DFT-r2SCAN run on NbCoGe (space group F-43m) finished: one-dimensional rms displacement of Nb atoms at 298 K = 0.054 Å, one-dimensional rms displacement of Co atoms at 298 K = 0.056 Å, one-dimensional rms displacement of Ge atoms at 298 K = 0.060 Å
r2SCAN+U run on perovskite GdMnO3 finished: one-dimensional rms displacement of Gd atoms at 298 K = 0.068 Å, one-dimensional rms displacement of Mn atoms at 298 K = 0.064 Å, one-dimensional rms displacement of O atoms at 298 K = 0.077 Å
DFT-r2SCAN run on Ta2Pd3S8 (space group Pbam) finished: one-dimensional rms displacement of Pd atoms at 298 K = 0.087 Å, one-dimensional rms displacement of Ta atoms at 298 K = 0.079 Å, one-dimensional rms displacement of S atoms at 298 K = 0.091 Å
r2SCAN+U run on CsCrP2O7 (space group P2_1/c, No. 14) finished: one-dimensional rms displacement of Cs atoms at 298 K = 0.120 Å, one-dimensional rms displacement of Cr atoms at 298 K = 0.063 Å, one-dimensional rms displacement of P atoms at 298 K = 0.067 Å, one-dimensional rms displacement of O atoms at 298 K = 0.096 Å
DFT-r2SCAN run on intermetallic Mg3In (space group P6_3/mmc, No. 194) finished: one-dimensional rms displacement of Mg atoms at 298 K = 0.124 Å, one-dimensional rms displacement of In atoms at 298 K = 0.115 Å
DFT-r2SCAN run on La3PtO7 (lanthanum platinum oxide) (space group Cmcm, No. 63) finished: one-dimensional rms displacement of La atoms at 298 K = 0.088 Å, one-dimensional rms displacement of Pt atoms at 298 K = 0.058 Å, one-dimensional rms displacement of O atoms at 298 K = 0.100 Å
DFT-r2SCAN run on Ho2HgO4 (holmium mercury oxide) (space group C2/m, No. 12) finished: one-dimensional rms displacement of Ho atoms at 298 K = 0.066 Å, one-dimensional rms displacement of Hg atoms at 298 K = 0.086 Å, one-dimensional rms displacement of O atoms at 298 K = 0.081 Å
DFT-r2SCAN run on 2H-LiNbS2 finished: one-dimensional rms displacement of Li atoms at 298 K = 0.128 Å, one-dimensional rms displacement of Nb atoms at 298 K = 0.059 Å, one-dimensional rms displacement of S atoms at 298 K = 0.070 Å
DFT-r2SCAN run on ScAlCO (space group R-3m, No. 166) finished: one-dimensional rms displacement of Sc atoms at 298 K = 0.076 Å, one-dimensional rms displacement of Al atoms at 298 K = 0.059 Å, one-dimensional rms displacement of C atoms at 298 K = 0.065 Å, one-dimensional rms displacement of O atoms at 298 K = 0.072 Å
DFT-r2SCAN run on rhombohedral AgTaO3 (space group R3c, No. 161) finished: one-dimensional rms displacement of Ag atoms at 298 K = 0.109 Å, one-dimensional rms displacement of Ta atoms at 298 K = 0.069 Å, one-dimensional rms displacement of O atoms at 298 K = 0.090 Å
r2SCAN+rVV10 run on Hg3Se2Cl2 (space group I2_13, No. 199) finished: one-dimensional rms displacement of Hg atoms at 298 K = 0.177 Å, one-dimensional rms displacement of Se atoms at 298 K = 0.161 Å, one-dimensional rms displacement of Cl atoms at 298 K = 0.170 Å